DFT results

Si3C2S2(112) surface (P-4m2, #115) by r2SCAN+D4 -> specific surface energy 1.95 J/m^2
PbS3(10-3) surface (P21/m, #11) by r2SCAN+rVV10 -> specific surface energy 0.24 J/m^2
Co7Ga3 (C2/m), (010) surface, 8.1 Å film by HSE06 (remark: doubtful: it includes the strain energy of another functional's geometry) -> specific surface energy 1.47 J/m^2
NaAg2AsO4(100) surface (I-42m, #121), slab thickness = 7.4 Å by r²SCAN -> specific surface energy 0.75 J/m^2
SrPbS2(10-17) surface (R-3m, #166) by r2SCAN+rVV10 -> specific surface energy 0.51 J/m^2
IrAg2Zn8(001) surface (Immm, #71), slab thickness = 5.7 Å by PBEsol -> specific surface energy 1.09 J/m^2
YCuPb(10-10) surface (P63mc, #186), slab thickness = 15.8 Å by r²SCAN -> specific surface energy 1.40 J/m^2
Ba2La2MgTi3O12 (R-3m), (11-26) surface by r²SCAN -> specific surface energy 1.10 J/m^2
BaPdP(11-20) surface (P63/mmc, #194), slab thickness = 8.3 Å by MACE-MPA-0 (machine-learned potential) -> specific surface energy 0.80 J/m^2
Ta2W3Si10(001) surface (I4/mmm, #139) by r2SCAN+rVV10 -> specific surface energy 2.77 J/m^2
Ru5PdGa6(001) surface (Immm, #71), slab thickness = 19.1 Å by PBEsol -> specific surface energy 1.99 J/m^2
Zn3(HPO4)(SeO3)2·H2O(21-1) surface (P-1, #2), O termination above HO8Se by r²SCAN -> specific surface energy 0.65 J/m^2